First-principles data

[DFT-r2SCAN] Sn₂PdRhCa (space group P4/nmm, No. 129): unit cell volume = 216.9 Å³, number of atoms in the cell = 10
[DFT-PBEsol] CaSr₃Ba₂O₆ (space group C2, No. 5): unit cell volume = 422.7 Å³, number of atoms in the cell = 24, volume per atom = 17.61 Å³
[HISS] Hg₃CdTe₄ (space group R3m, No. 160): conventional cell volume (hexagonal axes, 24 atoms) = 830.3 Å³
[MACE-MPA-0 (machine-learned potential)] antifluorite Mg2Sn (space group Fm-3m): unit cell volume = 310.9 Å³, number of atoms in the cell = 12, volume per atom = 25.91 Å³